compound & symmetry & functional & result \\
\hline
Nb2SiAs & P63/mmc, hexagonal & PET-OMAD-S (machine-learned potential) & unit cell volume 137.5 Å³; number of atoms in the cell 8 \\
ScVAs2Cl2 & Pm, monoclinic & PBE+D3(BJ) & unit cell volume (Z = 1) 127.3 Å³; volume per atom 21.22 Å³ \\
HgCd2STe2 & P3m1, trigonal & r2SCAN & unit cell volume 190.8 Å³; number of atoms in the cell 6 \\
strontianite (strontium carbonate) & Pnma, orthorhombic & vdW-DF-cx & unit cell volume 255.8 Å³; number of formula units Z 4 \\
yttrium copper arsenide (Y2Cu4As5) & I4/mmm, tetragonal & r²SCAN+SOC & unit cell volume (22 atoms) 390.7 Å³ \\
C22H12MnO8 & P-1, triclinic & r²SCAN+rVV10 & unit cell volume 411.9 Å³; number of formula units Z 1 \\
niobium monophosphide (NbP) & I41md, tetragonal & optB88-vdW & unit cell volume 130.2 Å³; number of atoms in the cell 8 \\
barium calcium bromide (Ba2CaBr6) & P-62m, hexagonal & r²SCAN+rVV10 & unit cell volume 276.2 Å³; number of formula units Z 1 \\
A15 Nb3Pt & - & PBEsol & unit cell volume (Z = 2) 134.7 Å³ \\
Ca3PdCu & P21/m & r2SCAN & unit cell volume (Z = 2) 259.5 Å³ \\
ZrTi2Si2Ge & Cmmm, orthorhombic & PBE & unit cell volume 196.4 Å³; number of formula units Z 2 \\
yttrium disilicide (YSi2) & Fddd, orthorhombic & HSE06 & unit cell volume (24 atoms) 457.3 Å³ \\